We ran DFT-PBEsol on Ti3MoRu3Co (P4mm) and found that its cell volume V (Z = 1) is 110.7 Å³.
When Os2VAl (Pm-3m) is calculated with DFT-r2SCAN, the cell volume (16 atoms) is 216.2 Å³.
When yttrium aluminum indium nitride (Y3Al3In2N8) (P2/m) is calculated with DFT-HSE06, the conventional cell volume (Z = 1) is 193.3 Å³.
We ran DFT-r2SCAN on the Fe-Ni-Sn compound FeNiSn (P63/mmc) and found that its conventional cell volume (6 atoms) is 85.98 Å³.